First-principles data

Crystal & Symmetry & System & Method & γ (r2SCAN, with SOC correction if any) [mJ/(mol K²)] \\
\hline
ScZr5N4 & C2/m, no. 12 & - & r2SCAN with the coupling to phonons & 14.08 \\
Ca3BC17 & Amm2, no. 38 & spin-orbit: if heavy & r2SCAN with the coupling to phonons & 19.77 \\